Simulation summary

AlAs$_3$In$_2$ (space group #119); r2SCAN+rVV10 with independent particles and HSE06's gap; variation of the optical absorption onset with polarisation 0.21 eV; high-frequency dielectric constant ε$_∞$ in the independent-particle approximation 10.04; α at λ = 589 nm 5.68 per μm